First-principles data

Task: estimate the DFT-r2SCAN result for LuBiO4 (C2/c).
Answer: E_hull 0.0 meV per atom, E_coh 5.17 eV atom⁻¹, density ρ 9.75 g cm⁻³ and formation energy E_f calculated with spin–orbit coupling (SOC) -2.099 eV atom⁻¹

Task: estimate the r²SCAN+rVV10 result for CsRbHgBr4 (P21/m).
Answer: E_hull 7 meV per atom, E_coh 2.59 eV atom⁻¹, density ρ 4.70 g cm⁻³ and formation energy E_f calculated with spin–orbit coupling (SOC) -1.411 eV atom⁻¹

Q: What does DFT-r2SCAN give for Na3MoO4(IO3) (P-1)?
A: The E_hull is 4 meV per atom, the E_coh is 4.20 eV atom⁻¹, the density ρ is 3.66 g cm⁻³ and the formation energy E_f calculated with spin–orbit coupling (SOC) is -1.695 eV atom⁻¹.

Task: estimate the r²SCAN+rVV10 result for NaSr2LaS4 (P2/m).
Answer: E_hull 25 meV per atom, E_coh 4.98 eV atom⁻¹ and density ρ 3.70 g cm⁻³